When intermetallic Mg4NiZn3 (No. 123) is calculated with DFT-PBEsol, the conventional cell volume (Z = 1) is 130.1 Å³.

We ran DFT-r2SCAN on KGe2N3 (No. 36) and found that its conventional cell volume is 313.2 Å³ and its number of formula units Z is 4.

We ran DFT-r2SCAN on B2 GaRu (Pm-3m) and found that its conventional cell volume is 26.95 Å³ and its number of atoms in the cell is 2.

We ran MACE-MPA-0 (machine-learned potential) on Pt2Ge3Se5 (No. 166) and found that its conventional cell volume (hexagonal axes) is 627.4 Å³, its number of atoms in the cell is 30 and its volume per atom is 20.91 Å³.

When Ti2TaNbRe2Au2 (No. 51) is calculated with DFT-r2SCAN, the conventional cell volume is 261.0 Å³, the number of formula units Z is 2 and the volume per atom is 16.31 Å³.

We ran DFT-r2SCAN on Mn2PtGe (P4/mmm) and found that its conventional cell volume (4 atoms) is 59.08 Å³ and its volume per atom is 14.77 Å³.

We ran MACE-MPA-0 (machine-learned potential) on ordered Ti0.5Hf0.5C (No. 166) and found that its conventional cell volume (hexagonal axes, 12 atoms) is 137.5 Å³.

When Zr5Se3S (No. 8) is calculated with optPBE-vdW, the conventional cell volume (18 atoms) is 396.1 Å³ and the volume per atom is 22.01 Å³.

When iron(II) orthosilicate (No. 160) is calculated with DFT-r2SCAN, the conventional cell volume (hexagonal axes, 42 atoms) is 411.6 Å³.

We ran DFT-HSE06 on LaCuPb (P63mc) and found that its conventional cell volume (Z = 2) is 153.4 Å³ and its volume per atom is 25.57 Å³.

When Au2ZnSnTe4 (gold zinc tin telluride) (No. 121) is calculated with r2SCAN+D3(BJ)-ATM, the conventional cell volume is 498.4 Å³ and the number of atoms in the cell is 16.

We ran DFT-r2SCAN on intermetallic Ni2NbGa (No. 194) and found that its conventional cell volume (8 atoms) is 107.0 Å³.